Simulation summary

crystal & symmetry & system & theory & remark & result \\
\hline
molybdenite (moly disulfide) & P6$_3$/mmc & (Se$_{\mathrm{S}}$–C$_{\mathrm{S}}$) defect complex & HSE06 & C_S–Se_S(-2) has its parts in two layers & E$_b$ (Fermi level at the conduction band minimum, > 0 is attractive) 0.02 eV \\
monoclinic HfO2 & P21/c & F on O's site next to Sc on Hf's site & HSE06 & - & E$_b$ ((F$_{\mathrm{O}}$–Sc$_{\mathrm{Hf}}$) (q = +1) formed from F$_{\mathrm{O}}$ (q = +1) + Sc$_{\mathrm{Hf}}$ (q = 0), > 0 is attractive) 0.20 eV; E$_b$ ((F$_{\mathrm{O}}$–Sc$_{\mathrm{Hf}}$) (q = 0) formed from F$_{\mathrm{O}}$ (q = +1) + Sc$_{\mathrm{Hf}}$ (q = -1), > 0 is attractive) 0.54 eV; E$_b$ ((F$_{\mathrm{O}}$–Sc$_{\mathrm{Hf}}$) (q = -1) formed from F$_{\mathrm{O}}$ (q = 0) + Sc$_{\mathrm{Hf}}$ (q = -1), > 0 is attractive) 0.40 eV \\
monoclinic zirconium(IV) oxide & - & (Ta$_{\mathrm{Zr}}$–Si$_{\mathrm{Zr}}$) defect complex & HSE06 & some electrons of Si_Zr–Ta_Zr(-2) may be the host's own; some electrons of Si_Zr(-2) may be the host's own & E$_b$ ((Si$_{\mathrm{Zr}}$–Ta$_{\mathrm{Zr}}$) (q = -2) formed from Si$_{\mathrm{Zr}}$ (q = -2) + Ta$_{\mathrm{Zr}}$ (q = 0), > 0 is attractive) 0.11 eV \\
bixbyite In2O3 & Ia-3 & Sn on In's site next to Zn on In's site & HSE06 & - & E$_b$ (Fermi level in the middle of the gap, > 0 is attractive) 0.47 eV; E$_b$ (Fermi level at the conduction band minimum, > 0 is attractive) 0.47 eV; E$_b$ (neutral pair from neutral constituents, > 0 is attractive) 2.27 eV \\